r²SCAN+rVV10 shifted to the HSE06 gap gives C10H18CaCl2N2O4 (P21/c) an onset of direct absorption at 1 per μm of 6.76 eV, a computed onset above band gap of 0.09 eV, an onset of direct absorption at 10 per μm of 7.11 eV, a direct absorption at 589 nm of 0.00 per μm and an efficiency of an ideal solar cell 0.5 μm thick by direct absorption of 0.0 %. r²SCAN+rVV10 gives monoclinic CrTi₂S₆ (chromium titanium sulfide) (C2/m) (temperature: 300 K) (remark: metallic, and in good metals electrons carry most of the heat; the lattice part leaves out scattering by electrons, so may be too high) a lattice thermal conductivity (a) of 6.9 W/(m K), a lattice thermal conductivity (b) of 14 W/(m K) and a lattice thermal conductivity (c) of 5.3 W/(m K). r²SCAN+rVV10 gives GaAs(110) on top of NdScO₃(100) a work of separation of 1.35 J/m², a shortest distance across of 1.94 Å and an interface dipole of 1.10 eV. r²SCAN+rVV10 gives TaTeS (P21/m) a density of 8.08 g/cm³, an energy above competing phases of 59 meV/atom, a cohesive energy of 5.43 eV/atom and a states at Fermi level of 0.41 per eV per atom. r²SCAN+rVV10 predicts that PtRhTe4 (P2/m) has a width of hyperbolic range of 0.00 eV and a mean interband ε2 from 800 to 2500 nm of 27. DFT (r2SCAN) gives YCo4Sn4Ge2 (I-42m) a shear modulus of 55.3 GPa, a Young's modulus of 144 GPa, a Poisson ratio of 0.30, a density of 8.21 g/cm³, a hydrostatic bulk modulus of 121 GPa and a universal anisotropy index of 1.4. r²SCAN+rVV10 gives rhombohedral MnHf₃Te₈ (manganese hafnium telluride) (R-3m) a sizes of spin moments (with spin-orbit coupling, Mn) of 3.90 μB and a net spin moment (with spin-orbit coupling) of 3.51 μB per formula unit. r²SCAN+SOC predicts that holes in Ba7Pd(BO3)6 (R-3) (remark: The holes are so heavy that they may hop rather than move in bands, which the calculation assumes) has a Seebeck coefficient at 600 K (doping 1e+18 per cm³) of 792 μV/K, a Seebeck coefficient at 600 K (doping 1e+19 per cm³) of 594 μV/K, a Seebeck coefficient at 600 K (doping 1e+20 per cm³) of 395 μV/K and a Seebeck coefficient at 600 K (doping 1e+21 per cm³) of 195 μV/K. r²SCAN with HSE06 band edges gives a La-on-Sr antisite (La_Sr) in orthorhombic Sr₂LaGaO₅ (strontium lanthanum gallium oxide) (Fmmm) (Wyckoff position 8g (0.17, 0, 0)) (remark: further charges may be stable) a unpaired electrons (charge +1) of 0.00 and a unpaired electrons (charge 0) of 1. r²SCAN+rVV10 gives trigonal GaSiAsSe (P3m1) a mean phonon frequency (Ga) of 176 cm-1, a mean phonon frequency (Si) of 334 cm-1, a mean phonon frequency (As) of 166 cm-1 and a mean phonon frequency (Se) of 157 cm-1. DFT (r2SCAN) gives rhombohedral Sr₆YScB₆O₁₈ (R-3) a nearest neighbours (B–O) of 1.36 Å, a nearest neighbours (Sc–O) of 2.09 Å, a nearest neighbours (Y–O) of 2.28 Å and a nearest neighbours (Sr–O) of 2.52 Å. r²SCAN+rVV10 predicts that La4Y3S8 (C2/m) has a states at the Fermi level of 0.38 per eV per atom.